Simulation summary

r²SCAN+rVV10 predicts that Fm-3m CeO2 (111) on top of P63mc GaN (0001)A has an interface separation energy of 1.93 J/m2, a minimum atom–atom distance between film and substrate of 1.89 Å and an interfacial dipole of -0.83 eV.

r²SCAN+rVV10 gives Fm-3m NdTe (100) on top of C2/m CuAl (001) an interface separation energy of 1.70 J/m2, a minimum atom–atom distance between film and substrate of 2.61 Å and a junction contact potential of -1.46 eV.

r²SCAN+rVV10 predicts that Fm-3m CaO(100) on P-421m BaSe3(001) has an interface separation energy of 0.332 J/m2, a minimum atom–atom distance between film and substrate of 3.07 Å and an interfacial dipole of -0.693 eV.

r²SCAN+rVV10 gives P6/mmm NbAu2 (11-20) on top of P-3m1 SrMg2As2 (10-11) (remark: this method failed a lab check: work of separation) an interface separation energy of 1.48 J/m2.

r²SCAN+rVV10 gives Fm-3m Au(110) on Cmc21 BaZnF4(010) (remark: this method failed a lab check: work of separation) an interface separation energy of 0.486 J/m2.

r²SCAN+rVV10 gives Im-3m Na (110) on top of I4/mcm Nb5Si3 (101) an interface separation energy of 1.28 J/m2, a minimum atom–atom distance between film and substrate of 2.86 Å and a junction contact potential of -1.06 eV.

r²SCAN+rVV10 predicts that P63/mmc Mg (0001) on top of P4/mmm FePt (001), lattice match 4 has an interface separation energy of 3.62 J/m2, a minimum atom–atom distance between film and substrate of 2.59 Å and a junction contact potential of -1.35 eV.

r²SCAN+rVV10 predicts that Fm-3m PbSe (100) on top of P-3m1 BaMg2As2 (10-11) has an interface separation energy of 0.78 J/m2, a minimum atom–atom distance between film and substrate of 2.64 Å and an interfacial dipole of 0.94 eV.

r²SCAN+rVV10 predicts that Pb(111) on VN(001) (rock salt structure) has a work of interfacial separation per unit area of 0.860 J/m2, a metal–substrate work of adhesion Wa (not exceeding 2σ_metal) of 0.859 J/m2, a Young contact angle θY of 32.3 deg and a vertical distance across the interface of 2.79 Å.

r²SCAN+rVV10 gives P63/mmc Zn (0001) on top of Cmcm CaTi2O4 (001) an interface separation energy of 1.36 J/m2, a minimum atom–atom distance between film and substrate of 2.28 Å and a junction contact potential of 1.51 eV.

r²SCAN+rVV10 predicts that P63/mmc Sr (0001) on top of C2/m CuAl (001), lattice match 2 has an interface separation energy of 2.05 J/m2, a minimum atom–atom distance between film and substrate of 2.90 Å and a junction contact potential of -1.73 eV.

r²SCAN+rVV10 predicts that P-4m2 AlInAs2 (100) [zincblende (110)] on top of P4/nmm LaCuOS (102) has an interface separation energy of 1.10 J/m2, a minimum atom–atom distance between film and substrate of 1.79 Å and an interfacial dipole of 1.25 eV.